DFT results

Compound & Symmetry & Method & Result \\
\hline
Sc8PtAu2 & C2/m & r2SCAN & mean Bader charge on scandium atoms 1.31 e; mean Bader charge on platinum atoms -3.74 e; mean Bader charge on gold atoms -3.36 e \\
BaCs$_2$Cu$_3$F$_{12}$ & C2/m, no. 12 & r2SCAN & mean Bader charge on cesium atoms 0.94 e; mean Bader charge on barium atoms 1.74 e; mean Bader charge on copper atoms 1.66 e; mean Bader charge on fluorine atoms -0.72 e \\
FrSbTe$_3$Zn & Cmcm, no. 63 & r2SCAN+rVV10 & mean Bader charge on francium atoms 0.78 e; mean Bader charge on zinc atoms 0.55 e; mean Bader charge on antimony atoms 0.71 e; mean Bader charge on tellurium atoms -0.68 e \\
Y2NiF8 & C2/m & r2SCAN+U & mean Bader charge on yttrium atoms 2.42 e; mean Bader charge on nickel atoms 1.52 e; mean Bader charge on fluorine atoms -0.80 e \\
NbTi$_8$ & I4/mmm, no. 139 & r2SCAN & mean Bader charge on niobium atoms -1.69 e \\
CaPd$_3$Sb$_4$Sr$_2$ & P$\bar{4}$m2, no. 115 & r2SCAN+rVV10 & mean Bader charge on strontium atoms 1.43 e; mean Bader charge on calcium atoms 1.34 e; mean Bader charge on palladium atoms -0.73 e; mean Bader charge on antimony atoms -0.51 e \\
HfIr2 & C2/m & r2SCAN & mean Bader charge on hafnium atoms 1.81 e; mean Bader charge on iridium atoms -0.91 e \\
Mg$_5$Rh$_3$ & Cmmm, no. 65 & r2SCAN & mean Bader charge on magnesium atoms 1.52 e; mean Bader charge on rhodium atoms -2.54 e \\
Ge$_2$IrLa$_2$Rh & Pmc2$_1$, no. 26 & r2SCAN & mean Bader charge on lanthanum atoms 1.43 e; mean Bader charge on rhodium atoms -0.98 e; mean Bader charge on iridium atoms -1.32 e; mean Bader charge on germanium atoms -0.28 e \\
PdRhTa$_6$ & Pm$\bar{3}$, no. 200 & r2SCAN & mean Bader charge on tantalum atoms 0.57 e; mean Bader charge on rhodium atoms -1.79 e; mean Bader charge on palladium atoms -1.62 e \\
Sr3CaAl8 & R3m & r2SCAN & mean Bader charge on strontium atoms 1.20 e; mean Bader charge on calcium atoms 1.29 e; mean Bader charge on aluminum atoms -0.61 e \\
Rb2NaAsO4 & P21/m & r2SCAN & mean Bader charge on rubidium atoms 0.86 e; mean Bader charge on sodium atoms 0.88 e; mean Bader charge on arsenic atoms 2.74 e; mean Bader charge on oxygen atoms -1.34 e \\
FeRh$_3$Zr$_8$ & C222, no. 21 & r2SCAN & mean Bader charge on zirconium atoms 0.91 e; mean Bader charge on iron atoms -1.41 e; mean Bader charge on rhodium atoms -1.96 e \\
Co$_5$NbSc$_4$ & P4/mmm, no. 123 & r2SCAN & mean Bader charge on scandium atoms 1.43 e; mean Bader charge on niobium atoms 0.90 e; mean Bader charge on cobalt atoms -1.33 e \\
As$_4$Hf$_2$Ni$_2$Rh$_2$Zr & Pm, no. 6 & r2SCAN & mean Bader charge on hafnium atoms 1.72 e; mean Bader charge on zirconium atoms 1.64 e; mean Bader charge on nickel atoms -0.22 e; mean Bader charge on rhodium atoms -0.67 e; mean Bader charge on arsenic atoms -0.82 e \\
CaPt$_3$Si$_2$ & C2/m, no. 12 & r2SCAN & mean Bader charge on calcium atoms 1.45 e; mean Bader charge on platinum atoms -1.23 e; mean Bader charge on silicon atoms 1.12 e \\